Computed values

DFT (r2SCAN) predicts that double perovskite Ba2CdWO6 [Fm-3m] has an ε$_{s}$ of 31.8.